With r²SCAN, we obtain for monoclinic BiRhCa4 (C2/c) (remark: metallic, and in good metals electrons carry most of the heat) a bulk-to-shear modulus ratio of 2.38, a longitudinal speed of sound of 3.26 km/s, a transverse sound velocity of 1.69 km/s, an average sound velocity of 1.89 km/s, a θD of 179 K and a minimal lattice thermal conductivity (k_min) of 0.37 W m⁻¹ K⁻¹. With r²SCAN, we obtain for cubic SnPdBa (P213) a bulk modulus of 51 GPa. Calculations on PtGaO4 (I41md) with r²SCAN yield a highest magnetic moment on any atom of 0.30 μB, a magnetic polarization J of 0.19 T, an abs(P(EF)) of 93 % and an energy change from FM to the most stable non-FM ordering of 18 meV per magnetic atom. With r²SCAN, we obtain for triclinic Sn3In4O12 (P1) a hole effective mass mh* at 12° from [010] of 14 m0, a m* of holes at 4° from the normal to (100) of 21 m0 and a m* of holes at 5° from the c-axis of 30 m0. Calculations on trigonal KSiBO4 (P31c) with r²SCAN yield a closest B–O contact distance of 1.47 Å, a closest Si–O contact distance of 1.61 Å and a closest K–O contact distance of 2.73 Å. Calculations on CoTaTe2 (P21/c) with r2SCAN+rVV10 yield an elastic constant C11 of 50.9 GPa, an elastic constant C12 of 13.2 GPa, an elastic constant C13 of 32.2 GPa, an elastic constant C22 of 124 GPa, an elastic constant C23 of 22.4 GPa and an elastic constant C33 of 121 GPa. Calculations on O_{I} in α-beryllium iodide (Ibam) with r2SCAN+rVV10 with HSE06 band edges (remark: further charges may be stable) yield a number of unpaired electrons in the 0 charge state of 1 and a number of unpaired electrons in the -1 charge state of 0.00. Calculations on Pm-3m RuAl(100) on P4/nmm LaCuOS(001) with r2SCAN+rVV10 yield a smallest cross-interface atomic separation of 2.35 Å and an interface dipole of 0.10 eV. With MACE-MPA-0 (machine-learned potential), we obtain for orthorhombic BiCa2Sb2 (Immm) an enthalpy of formation of -0.70 eV per atom. With HSE06 with r2SCAN's spin-orbit shift, we obtain for a LaOBr/GaSe van der Waals heterostructure a computed Eg(GaSe) of 2.98 eV and a computed Eg(LaOBr) of 5.54 eV. With PBEsol+DMFT, we obtain for monoclinic CuAg2NiO4 (P2/m) (-0.5% isotropic strain within the (001) plane) a maximum dynamically screened moment of a d shell in the paramagnetic state of 1.761 μB and a largest equal-time local magnetic moment of any d shell of 1.824 μB. With GGA-PBEsol, we obtain for tetragonal Mn2LuGe2 (I4/mmm) an electronic mean free path λ at T = 300 K weighted by contribution to the current of 2.8 nm and a magnitude of the current spin polarization of 0.0 %.